First-principles data

| compound | theory | density [g/cm³] | ΔE vs. competing phases [meV/atom] | cohesion energy [eV/atom] |
|---|---|---|---|---|
| 3R-CuRhO2 | r2SCAN | 7.04 | -50 | 4.56 |